hemimorphite (Zn4Si2O7(OH)2·H2O) by vdW-DF2 -> unit cell volume (40 atoms) 494.4 Å³
niobium vanadium nitride NbVN2 in Imm2, orthorhombic by PET-OMat-S (machine-learned potential) -> unit cell volume (8 atoms) 79.49 Å³, volume per atom 9.936 Å³
RbBr2Cl in R3m, rhombohedral by DFT-r2SCAN -> unit cell volume (hexagonal axes, 12 atoms) 397.1 Å³
lithium tantalum niobium oxide Li2TaNbO6 in C2, monoclinic by DFT-PBE -> unit cell volume 250.8 Å³, number of formula units Z 2
intermetallic Au9Cu in P2/m, monoclinic by PET-OMat-S (machine-learned potential) (remark: doubtful) -> unit cell volume 174.1 Å³, number of formula units Z 1, volume per atom 17.41 Å³
manganese arsenide Mn2As in P4/nmm, tetragonal by MACE-MPA-0 (machine-learned potential) -> unit cell volume 83.64 Å³, number of formula units Z 2
CsNa2TlCl6 in R3 by r²SCAN+rVV10 -> unit cell volume (hexagonal axes) 846.0 Å³, number of formula units Z 3
Bi2AsS2 in C2/m, monoclinic by r²SCAN+D4 -> unit cell volume 518.0 Å³, number of formula units Z 4
Nb4SiCN2 in C2/m, monoclinic by DFT (LDA) -> unit cell volume (16 atoms) 207.8 Å³, volume per atom 12.99 Å³
intermetallic AlCu in R-3m, rhombohedral by EAM (force field) -> unit cell volume (hexagonal axes, 6 atoms) 77.90 Å³
intermetallic La3Rh4Sn4 in I-43m, cubic by DFT-r2SCAN -> unit cell volume (22 atoms) 522.3 Å³
barium lead titanium oxide BaPbTi2O6 in Pmm2, orthorhombic by DFT-PBEsol -> unit cell volume 126.6 Å³, number of atoms in the cell 10
intermetallic TiAg3 in P6_3/mmc, hexagonal by DFT-r2SCAN -> unit cell volume 138.3 Å³, number of formula units Z 2, volume per atom 17.28 Å³
Ti4Ni2Cu2Hg3 in I4/mmm by DFT-r2SCAN -> unit cell volume 345.6 Å³, number of formula units Z 2
lanthanum bismuth arsenide La6BiAs5 in C2/m, monoclinic by r²SCAN+rVV10 -> unit cell volume (Z = 2) 733.0 Å³
PCl4 in P1, triclinic by r²SCAN+D4 -> unit cell volume 293.5 Å³, number of formula units Z 2